[HSE06 hybrid DFT] Li3BN2 [P21/c], S on N's site, site 4e at 0.49 0.2 0.13: trap level E_t − E_v (0/1+) = 3.21 eV, trap depth E_c − E_t (0/1+) = 1.50 eV, trap level E_t − E_v (1-/0) = 3.36 eV, trap depth E_c − E_t (1-/0) = 1.35 eV
[HSE06 hybrid DFT] monoclinic Cu2SiS3 [Cc, monoclinic], substitutional N on the S site, site 4a: 0.39 0.08 0.14: trap level E_t − E_v (1-/0) = 0.13 eV, trap depth E_c − E_t (1-/0) = 2.33 eV
[DD-RSH-CAM] Li7NbO6 [R3, rhombohedral], interstitial Li (remark: further charges may be stable; The perfect crystal gains by a distortion that a defect or a carrier set off in another calculation, so it is probably unstable at 0 K, and these numbers are for the undistorted form): trap level E_t − E_v (0/1+) = 5.40 eV, trap depth E_c − E_t (0/1+) = 1.87 eV
[HSE06 hybrid DFT] cubic In2O3, complex formed by substitutional Mg on the In site and substitutional Al on the In site (remark: the host may rearrange around Al_In–Mg_In(+1); the host may rearrange around Al_In–Mg_In(+2)): trap level E_t − E_v (1+/2+) = 0.25 eV, trap depth E_c − E_t (1+/2+) = 2.36 eV
[HSE06 hybrid DFT] Cd4ZnS5 [R3m, rhombohedral], vacant Cd site, site 3a: 0 0 0.2: trap level E_t − E_v (2+/4+) = 0.21 eV, trap depth E_c − E_t (2+/4+) = 1.99 eV, trap level E_t − E_v (0/2+) = 0.73 eV, trap depth E_c − E_t (0/2+) = 1.46 eV, trap level E_t − E_v (2-/0) = 1.03 eV, trap depth E_c − E_t (2-/0) = 1.16 eV
[DD-RSH-CAM] BaHgSe2 [Pmc2_1, orthorhombic], Hg-on-Se antisite, site 2a: 0 0.23 0.62 (remark: further charges may be stable): trap level E_t − E_v (0/2+) = 1.39 eV, trap depth E_c − E_t (0/2+) = 0.51 eV, trap level E_t − E_v (2-/0) = 1.76 eV, trap depth E_c − E_t (2-/0) = 0.15 eV
[DD-RSH-CAM] brannerite CdV2O6, substitutional Li on the Cd site (remark: further charges may be stable): trap level E_t − E_v (1-/1+) = 1.70 eV, trap depth E_c − E_t (1-/1+) = 2.98 eV
[r²SCAN with HSE06 band edges] Cu2ZnSnSe3S [P1, triclinic], vacant Zn site: trap level E_t − E_v (1-/0) = 0.03 eV, trap depth E_c − E_t (1-/0) = 0.87 eV, trap level E_t − E_v (2-/1-) = 0.13 eV, trap depth E_c − E_t (2-/1-) = 0.78 eV
[PBE0] HfO2 [Pca2_1, orthorhombic], substitutional Al on the Hf site (remark: the host may rearrange around Al_Hf(+1)): trap level E_t − E_v (0/1+) = 0.86 eV
[r²SCAN with HSE06 band edges] wurtzite GaN [P6_3mc, hexagonal], N-on-Ga antisite: trap level E_t − E_v (1+/2+) = 0.74 eV, trap depth E_c − E_t (1+/2+) = 2.46 eV, trap level E_t − E_v (0/1+) = 1.95 eV, trap depth E_c − E_t (0/1+) = 1.25 eV
[r²SCAN+rVV10 with HSE06 band edges] Sb2S3 [C2/m, monoclinic], substitutional F on the S site, on the 4i (0.43, 0, 0.15) site (remark: further charges may be stable): trap level E_t − E_v (1-/1+) = 1.35 eV, trap depth E_c − E_t (1-/1+) = 0.41 eV
[HSE06 hybrid DFT] CdAlSbS [R3m], Sb on S's site (remark: further charges may be stable): trap level E_t − E_v (1-/0) = 0.09 eV, trap depth E_c − E_t (1-/0) = 0.96 eV
[r²SCAN+rVV10 with HSE06 band edges] CdGa4Sb4Se [R3m, rhombohedral], vacant Cd site: trap level E_t − E_v (1-/0) = 0.03 eV, trap depth E_c − E_t (1-/0) = 0.77 eV, trap level E_t − E_v (2-/1-) = 0.11 eV, trap depth E_c − E_t (2-/1-) = 0.69 eV
[r²SCAN with HSE06 band edges] clinoenstatite (MgSiO3) [P2_1/c, monoclinic], interstitial Mg (remark: further charges may be stable): trap level E_t − E_v (0/2+) = 5.21 eV, trap depth E_c − E_t (0/2+) = 1.51 eV
[HSE06 hybrid DFT] T-YTaO4, substitutional W on the Ta site: trap level E_t − E_v (0/1+) = 4.00 eV, trap depth E_c − E_t (0/1+) = 2.06 eV, trap level E_t − E_v (1-/0) = 4.68 eV, trap depth E_c − E_t (1-/0) = 1.38 eV
[r²SCAN with HSE06 band edges] Ba2CaF6 [Immm, orthorhombic], substitutional Li on the Ca site (remark: further charges may be stable): trap level E_t − E_v (1-/0) = 2.67 eV, trap depth E_c − E_t (1-/0) = 5.99 eV
[HSE06 hybrid DFT] RuP3 [P-1, triclinic], vacant P site, on the 2i (0.16, 0.78, 0.34) site (remark: further charges may be stable): trap level E_t − E_v (3-/2-) = 1.86 eV
[HSE06 hybrid DFT] Ge3O4 [P4_2/mbc, tetragonal], substitutional Cl on the O site, 8g site at (0.33, 0.83, 0.25): trap level E_t − E_v (0/1+) = 2.32 eV, trap depth E_c − E_t (0/1+) = 0.86 eV, trap level E_t − E_v (1-/0) = 2.55 eV, trap depth E_c − E_t (1-/0) = 0.63 eV
[r²SCAN with HSE06 band edges] Sc2WO6 [P4_2/mnm, tetragonal], substitutional C on the O site, 8j site at (0.31, 0.31, 0.35) (remark: further charges may be stable): trap level E_t − E_v (3+/4+) = 2.35 eV, trap depth E_c − E_t (3+/4+) = 1.58 eV
[r²SCAN with HSE06 band edges] BiScO4 [Cmmm, orthorhombic], vacant Sc site: trap level E_t − E_v (2+/3+) = 0.79 eV, trap depth E_c − E_t (2+/3+) = 0.95 eV, trap level E_t − E_v (1+/2+) = 0.90 eV, trap depth E_c − E_t (1+/2+) = 0.85 eV
[r²SCAN+rVV10 with HSE06 band edges] Ag2In2Se3S [C2, monoclinic], substitutional Pr on the Ag site (remark: further charges may be stable; 4f levels left out): trap level E_t − E_v (1+/2+) = 1.11 eV, trap depth E_c − E_t (1+/2+) = 0.05 eV, trap level E_t − E_v (0/1+) = 1.15 eV, trap depth E_c − E_t (0/1+) = 0.01 eV
[r2SCAN meta-GGA] InGaZnO4 [P2/m], Hf on In's site next to a vacancy of In, an ordered alloy (remark: Hf_In–v_In can rearrange into a lower defect): trap level E_t − E_v (2-/1-) = 0.45 eV
[DD-RSH-CAM] BaIn2Se4 [Fddd, orthorhombic], H interstitial: trap level E_t − E_v (1-/1+) = 2.17 eV, trap depth E_c − E_t (1-/1+) = 1.04 eV
[HSE06 hybrid DFT] Be2SnGeAs4 [I-4, tetragonal], substitutional Li on the Be site, Wyck. 2c, x/a = 0, y/b = 0.5, z/c = 0.25: trap level E_t − E_v (1-/0) = 0.03 eV, trap depth E_c − E_t (1-/0) = 1.28 eV
[HSE06 hybrid DFT] Zn4BeS5 [I-4m2], interstitial S: trap level E_t − E_v (1+/2+) = 0.54 eV, trap depth E_c − E_t (1+/2+) = 3.22 eV, trap level E_t − E_v (0/1+) = 1.15 eV, trap depth E_c − E_t (0/1+) = 2.61 eV, trap level E_t − E_v (1-/0) = 3.05 eV, trap depth E_c − E_t (1-/0) = 0.70 eV
[r²SCAN+rVV10 with HSE06 band edges] MgCdTe2 [P3m1], Ni on Mg's site: trap level E_t − E_v (0/1+) = 0.12 eV, trap depth E_c − E_t (0/1+) = 2.10 eV, trap level E_t − E_v (1-/0) = 1.48 eV, trap depth E_c − E_t (1-/0) = 0.75 eV
[r²SCAN+rVV10 with HSE06 band edges] Cs3Pr2PmS6 [C2/m, monoclinic], substitutional F on the S site, on the 4i (0.23, 0, 0.69) site (remark: 4f levels left out): trap level E_t − E_v (0/1+) = 2.96 eV, trap depth E_c − E_t (0/1+) = 0.04 eV
[r²SCAN with HSE06 band edges] Ba2GaNbO6 [Fm-3m, cubic], vacant O site: trap level E_t − E_v (1+/2+) = 3.28 eV, trap depth E_c − E_t (1+/2+) = 1.53 eV, trap level E_t − E_v (0/1+) = 3.45 eV, trap depth E_c − E_t (0/1+) = 1.36 eV, trap level E_t − E_v (1-/0) = 4.13 eV
[r²SCAN with HSE06 band edges] X1-La2SiO5, substitutional Mg on the La site, 4e site (0.01, 0.12, 0.23) (remark: further charges may be stable): trap level E_t − E_v (1+/2+) = 0.99 eV, trap depth E_c − E_t (1+/2+) = 5.24 eV, trap level E_t − E_v (1-/1+) = 1.40 eV, trap depth E_c − E_t (1-/1+) = 4.84 eV
[r²SCAN with HSE06 band edges] Sr2GaTaO6 [I4/m], Li on Sr's site: trap level E_t − E_v (1-/0) = 0.74 eV, trap depth E_c − E_t (1-/0) = 4.93 eV
[r2SCAN meta-GGA] monoclinic ZrO2 [P2_1/c, monoclinic], complex formed by substitutional N on the O site and substitutional Ga on the Zr site (remark: Ga_Zr–N_O(+6) may not be converged): trap level E_t − E_v (4+/6+) = -0.44 eV
[r²SCAN+rVV10 with HSE06 band edges] In8As7P [F-43m, cubic], vacant P site (remark: further charges may be stable): trap level E_t − E_v (0/1+) = 0.53 eV, trap depth E_c − E_t (0/1+) = 0.00 eV